Calculated properties

[SCAN+rVV10] C₂₀H₂₈Br₂O₄ [#14] (remark: doubtful): hole effective mass (harmonic mean over directions) = 4.845 m0
[DFT-r2SCAN] Ag₂CdSe₂Te₂Ti [#42]: hole effective mass (harmonic mean over directions) = 0.663 m0
[DFT (LDA)] BrI₇O₂Te₂ [#1] (remark: doubtful): hole effective mass (harmonic mean over directions) = 0.741 m0
[DFT-PBEsol] As₂BaLi₄ [#166]: hole effective mass (harmonic mean over directions) = 0.378 m0, G_VRH = 29.92 GPa, Young's modulus E in the Hill approximation = 70.90 GPa, single-crystal elastic constant C11 = 86.35 GPa, single-crystal elastic constant C12 = 15.73 GPa